When the lead tin telluride PbSnTe2 (R-3m) is calculated with PBEsol, the cell volume V (hexagonal axes, 12 atoms) is 387.3 Å³.

We ran r2SCAN on Sr2LuSbO6 (Fm-3m) and found that its volume of the conventional unit cell is 557.6 Å³ and its number of atoms in the cell is 40.

We ran PBEsol on D022 Al3Mo and found that its conventional cell volume is 118.8 Å³, its number of atoms in the cell is 8 and its volume per atom is 14.85 Å³.

When thortveitite-type In2O7Si2 is calculated with r2SCAN, the unit cell volume (22 atoms) is 264.7 Å³.

We ran r2SCAN on the manganese iron gallium nitride MnFe2GaN4 (I-4) and found that its conventional cell volume (Z = 2) is 179.5 Å³.

When the yttrium iridium oxide YIrO3 (Pnma) is calculated with HSE06, the unit cell volume is 228.8 Å³, the number of atoms in the cell is 20 and the volume per atom is 11.44 Å³.

We ran r2SCAN on the barium tin iridium oxide Ba4Sn11IrO16 (P1) and found that its volume of the unit cell is 623.0 Å³ and its number of atoms in the cell is 32.

When the cesium strontium magnesium sulfide Cs2SrMg2S4 (C2/m) is calculated with HSE06, the unit-cell volume is 539.5 Å³ and the number of atoms in the cell is 18.